{"formula": "PtGdCdGe2", "sg": "#119", "xc": "SevenNet-l3i5 (machine-learned potential)", "lowest optical phonon at the zone centre (negative if imaginary) [cm⁻¹]": 31.08}
{"formula": "BeCdPo2", "sg": "Pmn21", "xc": "HSE06", "lowest optical phonon at the zone centre (negative if imaginary) [cm⁻¹]": 25.64}
{"formula": "Cd4SnSe2Te3", "sg": "#160", "xc": "PET-MAD-S 1.6 (machine-learned potential)", "lowest optical phonon at the zone centre (negative if imaginary) [cm⁻¹]": 30.82}
{"formula": "Al3NiCoRu", "sg": "#99", "case": "+2% (110) biaxial strain, out-of-plane dimension fixed", "xc": "r2SCAN", "lowest optical phonon at the zone centre (negative if imaginary) [cm⁻¹]": 129.3}
{"formula": "KSbTe2", "sg": "#160", "xc": "PET-OMat-S (machine-learned potential)", "lowest optical phonon at the zone centre (negative if imaginary) [cm⁻¹]": 63.71}
{"formula": "Ga3InP4", "sg": "#6", "case": "at 3 GPa", "xc": "PBE0", "lowest optical phonon at the zone centre (negative if imaginary) [cm⁻¹]": 60.21}
{"formula": "NaBO2", "sg": "Cmc21", "case": "+3% uniaxial strain along [010]", "xc": "r2SCAN", "lowest optical phonon at the zone centre (negative if imaginary) [cm⁻¹]": 53.10}
{"formula": "SnGe2N4", "sg": "#74", "case": "biaxial ε_∥ = +1.5%, (010) plane", "xc": "r2SCAN", "lowest optical phonon at the zone centre (negative if imaginary) [cm⁻¹]": 105.0, "mean lattice thermal conductivity at 300 K [W/(m K)]": 21.29, "mean lattice thermal conductivity at 300 K with a single isotope of each element [W/(m K)]": 22.07}
{"formula": "Au2KCs3AsP", "sg": "#6", "case": "biaxial ε_∥ = +1%, (001) plane", "xc": "PBEsol", "lowest optical phonon at the zone centre (negative if imaginary) [cm⁻¹]": 33.67}
{"formula": "coesite (SiO2)", "case": "+1% (010) biaxial strain, out-of-plane dimension fixed", "xc": "r2SCAN", "lowest optical phonon at the zone centre (negative if imaginary) [cm⁻¹]": 75.03, "mean electronic relative permittivity": 2.524, "long-wavelength refractive index (mean over directions)": 1.589, "expt.": "unstrained SiO2 (amorphous): electronic permittivity = 2.25; unstrained SiO2 (coesite, C2/c): refractive index = 1.6 (at 589 nm)"}
{"formula": "HfNi3Zn4", "sg": "I4/mmm", "xc": "HSE06", "lowest optical phonon at the zone centre (negative if imaginary) [cm⁻¹]": -48.69}
{"formula": "ZnAlSbTe", "sg": "R3m", "case": "-2% uniaxial strain along [1-100]", "xc": "r2SCAN", "lowest optical phonon at the zone centre (negative if imaginary) [cm⁻¹]": 47.45, "mean electronic relative permittivity": 9.045, "long-wavelength refractive index (mean over directions)": 3.007}
{"formula": "Sc6As2PSe3", "sg": "#12", "case": "uniaxial strain ∥ [100]: +2.4%, transverse dimensions constant", "xc": "PET-OMat-S (machine-learned potential)", "lowest optical phonon at the zone centre (negative if imaginary) [cm⁻¹]": 92.57}
{"formula": "AlScO3", "sg": "#148", "xc": "PBEsol", "lowest optical phonon at the zone centre (negative if imaginary) [cm⁻¹]": 231.9, "mean electronic relative permittivity": 4.173, "mean lattice thermal conductivity at 300 K [W/(m K)]": 14.01, "lattice thermal conductivity across the c axis at 300 K [W/(m K)]": 13.88, "lattice thermal conductivity along the c axis at 300 K [W/(m K)]": 14.28, "mean lattice thermal conductivity at 300 K with a single isotope of each element [W/(m K)]": 14.02}
{"formula": "AuI", "sg": "#12", "xc": "optB88-vdW", "lowest optical phonon at the zone centre (negative if imaginary) [cm⁻¹]": 32.07}
{"formula": "C15 Co2Ti", "case": "+3% (110) biaxial strain, out-of-plane dimension fixed", "xc": "r2SCAN", "lowest optical phonon at the zone centre (negative if imaginary) [cm⁻¹]": -36.84}
{"formula": "CaAgI2Br", "sg": "C2", "xc": "HSE06", "lowest optical phonon at the zone centre (negative if imaginary) [cm⁻¹]": 14.88}
{"formula": "In4CdP4Se", "sg": "#160", "case": "[1-100]–[11-20] shear strain: +1.2%", "xc": "HSE06", "lowest optical phonon at the zone centre (negative if imaginary) [cm⁻¹]": 34.28}
{"formula": "Al2AgLiSe4", "sg": "#82", "xc": "PBEsol", "lowest optical phonon at the zone centre (negative if imaginary) [cm⁻¹]": 44.19, "mean electronic relative permittivity": 6.127, "long-wavelength refractive index (mean over directions)": 2.475, "birefringence (extraordinary less ordinary index)": -0.016}
{"formula": "BaSr4O5", "sg": "#139", "xc": "r2SCAN", "lowest optical phonon at the zone centre (negative if imaginary) [cm⁻¹]": 64.07, "mean electronic relative permittivity": 3.599, "long-wavelength refractive index (mean over directions)": 1.897, "birefringence (extraordinary less ordinary index)": -0.004}
{"formula": "Bi2Ca2Sr2S", "sg": "#139", "xc": "PET-OMat-S (machine-learned potential)", "lowest optical phonon at the zone centre (negative if imaginary) [cm⁻¹]": 47.05}
{"formula": "W2CuYO8", "sg": "#2", "xc": "PBEsol", "lowest optical phonon at the zone centre (negative if imaginary) [cm⁻¹]": 32.19}
{"formula": "WCa2S5", "sg": "#5", "xc": "r2SCAN", "lowest optical phonon at the zone centre (negative if imaginary) [cm⁻¹]": 63.89}
{"formula": "GaMoHf", "sg": "#107", "xc": "PET-OMat-S (machine-learned potential)", "lowest optical phonon at the zone centre (negative if imaginary) [cm⁻¹]": 152.0}
{"formula": "ZnMg5O6", "sg": "#123", "xc": "PBEsol", "lowest optical phonon at the zone centre (negative if imaginary) [cm⁻¹]": 120.8, "mean lattice thermal conductivity at 300 K [W/(m K)]": 20.62, "lattice thermal conductivity across the c axis at 300 K [W/(m K)]": 23.97, "lattice thermal conductivity along the c axis at 300 K [W/(m K)]": 13.93, "mean lattice thermal conductivity at 300 K with a single isotope of each element [W/(m K)]": 21.64}
{"formula": "InAuNiPd", "sg": "#47", "case": "biaxial ε_∥ = -2%, (001) plane", "xc": "HSE06", "lowest optical phonon at the zone centre (negative if imaginary) [cm⁻¹]": 90.56}
{"formula": "SnAu2Cd", "sg": "#225", "xc": "HSE06", "lowest optical phonon at the zone centre (negative if imaginary) [cm⁻¹]": 55.01}
{"formula": "Nb2MgCaB8", "sg": "#71", "xc": "r2SCAN", "lowest optical phonon at the zone centre (negative if imaginary) [cm⁻¹]": 187.1}
{"formula": "NbPtNi4", "sg": "F-43m", "xc": "PBEsol", "lowest optical phonon at the zone centre (negative if imaginary) [cm⁻¹]": 123.6}
{"formula": "AuAg2MnS4", "sg": "#121", "case": "biaxial ε_∥ = +0.5%, (001) plane", "xc": "HSE06", "lowest optical phonon at the zone centre (negative if imaginary) [cm⁻¹]": -37.37}
{"formula": "NbReB2", "sg": "#38", "xc": "PBEsol", "lowest optical phonon at the zone centre (negative if imaginary) [cm⁻¹]": 184.1}
{"formula": "SrCa2O3", "sg": "P-3m1", "xc": "r2SCAN", "lowest optical phonon at the zone centre (negative if imaginary) [cm⁻¹]": 120.0, "mean lattice thermal conductivity at 300 K [W/(m K)]": 9.259, "lattice thermal conductivity across the c axis at 300 K [W/(m K)]": 9.762, "lattice thermal conductivity along the c axis at 300 K [W/(m K)]": 8.252, "mean lattice thermal conductivity at 300 K with a single isotope of each element [W/(m K)]": 9.343}